Computed values

Q: What does r²SCAN+rVV10 give for Fd-3m MgAl2O4(100) on I-42m Cu2HgGeS4(001)?
A: The shortest distance across is 1.90 Å.

Task: estimate the r²SCAN+SOC result for valence-band holes in B9 Cs1 H14 (P-1, triclinic) (remark: The holes are so heavy that they may hop rather than move in bands, which the calculation assumes).
Answer: Seebeck coefficient at 600 K (doping 1e+18 per cm³) 774 μV/K, Seebeck coefficient at 600 K (doping 1e+19 per cm³) 576 μV/K, Seebeck coefficient at 600 K (doping 1e+20 per cm³) 377 μV/K and Seebeck coefficient at 600 K (doping 1e+21 per cm³) 171 μV/K

Task: estimate the r²SCAN+rVV10 result for As1 Bi3 Ga4 (R3m, rhombohedral).
Answer: field gradient Vzz (As) -6.78 ×10²¹ V/m², field gradient's asymmetry (As) 0.00, quadrupole coupling size (As) 51.0 MHz and highest NQR line (As) 25.5 MHz

Task: estimate the an optimally tuned hybrid (PBE-based) result for O1 Se1 Zr1 (P213, cubic).
Answer: tuned share of exact exchange at short range 29.0 % and spread of the Wannier function that it's tuned on 2.33 Å²